| formula | theory | remark | result |
|---|---|---|---|
| melt-quenched amorphous titanium zirconium oxide (Zr/(Ti+Zr) = 0.29) | r2SCAN+rVV10 | a learned potential made the glass | mean Z*_O -2.60 e; mean Z*_Ti 5.09 e; mean Z*_Zr 5.47 e |
| amorphous Ta83Al17 oxide | r2SCAN+rVV10 | a learned potential made the glass | mean Z*_Al 3.34 e; mean Z*_O -2.36 e; mean Z*_Ta 5.92 e |
| melt-quenched amorphous zirconium-oxygen (33.3 at.% Zr and 66.7 at.% O) | r2SCAN+rVV10 | a learned potential made the glass | mean Z*_O -2.59 e; mean Z*_Zr 5.18 e |
| amorphous Zr50Al28Hf16Nb6 oxide | r2SCAN+rVV10 | a learned potential made the glass | mean Z*_Al 3.07 e; mean Z*_Hf 4.97 e; mean Z*_Nb 5.92 e; mean Z*_O -2.40 e; mean Z*_Zr 5.08 e |